First-principles data

crystal & symmetry & system & method & electronic specific heat coefficient [mJ/(mol K²)] \\
\hline
S6 Ti1 V1 Zr1 & #156 & constrained to the ZrTiSnS$_6$ lattice & PBEsol+DMFT & 61.182 \\
C1 Ca2 Fe2 N1 P2 & #74 & - & PBEsol+DMFT & 21.272 \\